Computed values

formula	space group	functional	computed electronic band gap [eV]
BaOs2F12	P-1	HSE06	3.7